DFT results

When Co1 Ni1 Y2 (P2_1/m) is calculated with DFT (r2SCAN), the unit-cell volume (Z = 2) is 163.4 Å³.
When Sb1 Sc1 Te3 (P2/m) is calculated with PBE+D3(BJ), the unit-cell volume (Z = 2) is 302.3 Å³.